Compound	Space group	Functional	Remark	net magnetic moment [μB per formula unit]
Co3U	Pm-3m, no. 221	r²SCAN	-	0.70
CoHfSi	F-43m, no. 216	GGA-PBE	-	0.00
InMgAgS3	Cc, no. 9	HSEsol	-	0.00
Rh2CaO4	Pnma, no. 62	HSE	-	0.00
CdCsSbSe3	P21/c, no. 14	r2SCAN+rVV10	-	0.00
TiErSi	P4/nmm, no. 129	v2-sregTM	-	3.08
ZnRu2Zr	Fm-3m, no. 225	r²SCAN	-	0.00
Pd3Pt4Al	I4/mmm	r2SCAN+rVV10	the magnetic order is undecided	0.00
Cu2CoSnSe4	C2	HSE	-	0.00
AlTi2La3O9	P-3m1, no. 164	GGA-PBE	another spin order may be lower	0.92
NbVO4	Cmmm, no. 65	rSCAN	other calculations of this phase find no net moment	1.93
Co7Fe	P-6m2, no. 187	r²SCAN	-	15.06